DFT results

According to r²SCAN+U+rVV10, Cs2CdCrCl6 (I4/mmm) has a mean electron effective mass of 0.69 m_e.